Simulation summary

At the HSE level, SrCa2In2As4 (space group C2/m) shows a cell volume of 527.3 Å³, a number of atoms in the cell of 18 and a volume per atom of 29.29 Å³. According to r²SCAN, the barium tin sulfide Ba$_2$Sn$_3$S$_8$ (space group #12) has a cell volume of 723.3 Å³ and a number of formula units Z of 2.